Within r²SCAN+rVV10, Fm-3m Au(110) on Pnma YScO3(001) (remark: this method failed a lab check: work of separation) is found to have an interface separation energy of 1.17 J/m^2. Li2Cu2O(SO4)2 [P4_2] was studied in r²SCAN, where its closest S–O contact distance equals 1.46 angstrom, its closest Li–O contact distance equals 1.90 angstrom and its closest Cu–O contact distance equals 1.92 angstrom. MnCrNbO6 [P42nm] was studied in r²SCAN+U, where its volumetric mass density equals 5.29 g/cm3 and its energy relative to competing phases equals 10 meV atom⁻¹. ordered In0.75Ga0.25 [Pmmn] was studied in r²SCAN, where its imaginary part of the dielectric constant due to interband transitions at 3 eV equals 6.5 and its imaginary part of the dielectric constant due to interband transitions at 5 eV equals 1.4. InAl2PAs2 [Immm] was studied in vdW-DF3-opt2, where its electronic density of states near the Fermi level (within about 0.2 eV) equals 0.392 states/eV per atom. Within SCAN, LN (LiNbO3) [P4mm] is found to have a strong optical absorption onset E_onset at 10 μm⁻¹ of 4.013 eV, a R at 589 nm of 14.96 %, a RI at 589 nm of 2.262, an imaginary part of the refractive index at 589 nm of 0.000, a RI at 193 nm of 1.301 and an imaginary part of the refractive index at 193 nm of 1.479. As measured, LiNbO3 (R3c) has a refractive index of 2.3 (at 515 nm). Zr substituting for Sc (8-fold site) in Sc3Zn2Ga [P-3m1] (1 in 18) was studied in r²SCAN, where its ΔE_sub equals 0.27 eV. Within r²SCAN, Ti2Pd2InSb [I-42d] (temp. 600 K) is found to have a phononic part of the thermal conductivity of 5.6 W/m-K, a lattice thermal conductivity κ_pure of isotopically pure material of 5.7 W/m-K, a lattice thermal conductivity κL for 100 nm grains of 3.4 W/m-K, a lattice thermal diffusivity αL of 2.7 mm²/s, a CV of 2.08 MJ/(m³ K) and a mode-heat-capacity-weighted average anharmonic linewidth as a percentage of frequency of 1.5. BeInAlS4 [I-4] was studied in r²SCAN, where its electron band mass equals 0.31 m0. CaCuBN [P4/nmm] was studied in r²SCAN, where its imaginary part of the dielectric constant due to interband transitions at 3 eV equals 4.9 and its imaginary part of the dielectric constant due to interband transitions at 5 eV equals 3.7. Within HSE, SrCrF6 [R-3m] (remark: doubtful: the run may have ended in a false, metastable or unconverged electronic or spin state) is found to have a largest single-site spin moment (m_max) of 2.094 μB. ordered Mg0.5Zn0.5Te [R3m] (-0.75% isotropic strain within the (0001) plane) was studied in r²SCAN, where its theoretical E_gap equals 1.91 eV. Co2B [I4/mcm] was studied in r²SCAN, where its mean phonon frequency ⟨ω⟩ for Co atoms equals 238 cm⁻¹ and its mean phonon frequency ⟨ω⟩ for B atoms equals 472 cm⁻¹. Within GGA-PBEsol, RuNiGe [P4/nmm] is found to have a heat of formation of -0.14 eV per atom. Within r²SCAN, Mg6In3Al [P-3m1] is found to have a hyperbolic window width of 0.00 eV and an interband ε2 averaged over 800–2500 nm of 50. Within r²SCAN, Ca3Au2 [R-3] is found to have a theoretical E_gap of 0.00 eV. The (100) surface of Ti4CO5 [C2/m] (ending in TiO2 over Ti2CO) was studied in r²SCAN+U, where its half the trace of the surface stress tensor (tensile positive) equals -0.5 N/m. CuY3N2S2 [P-4m2] was studied in GGA-PBEsol (remark: doubtful), where its static dielectric constant ε0 equals 12.6. Within r²SCAN, molybdenum(VI) oxide (MoO3) [Pc] (remark: signs depend on the cell's orientation) is found to have a second-order NLO tensor element d33 of -28.6 pm/V, a second-order NLO tensor element d32 of -25.1 pm/V, a second-order NLO tensor element d13 of 21.6 pm/V, a second-order NLO tensor element d12 of 20.8 pm/V, a second-order NLO tensor element d31 of -10.4 pm/V and a second-order NLO tensor element d11 of 7.67 pm/V. Within r²SCAN, CuMg2(PO4)2 [P-1] (temp. 600 K) is found to have a phonon thermal conductivity in the a direction inside one 100 nm grain of 5.5 W/m-K, a κL ∥ b (within one 100 nm grain) of 4.4 W/m-K and a grain-interior phonon thermal conductivity parallel to c at 100 nm grain size of 4.0 W/m-K. Within r²SCAN, Co4CuAl5 [P4/mmm] (remark: metallic, and in good metals electrons carry most of the heat) is found to have a K/G of 1.50, a longitudinal sound velocity of 7.19 km s⁻¹, a sound velocity vT (shear mode) of 4.27 km s⁻¹, a Debye velocity of 4.73 km s⁻¹, a ΘD of 621 K and a minimum lattice thermal conductivity of 1.7 W/m-K. Y6IrO12 [R-3] was studied in r²SCAN, where its thermal-conductivity-weighted median phonon mean free path at 300 K from r2SCAN BTE calculations equals 45.0 nm and its 4-phonon to total scattering rate ratio for heat-carrying modes (phonon BTE, r2SCAN, 300 K) equals 7.1 %. ordered ZnS0.25Se0.75 [Amm2] (ε_[010] = -1%, uniaxial) was studied in LMBJ, where its theoretical direct band gap equals 2.909 eV. Within r²SCAN+rVV10 with HSE06 band edges, monolayer MoTe2 on Y(0001) (remark: this method failed a lab check: a barrier's change between two contacts, against spectra) is found to have a Schottky barrier Φn of 0.703 eV and a Schottky barrier Φp of 0.673 eV.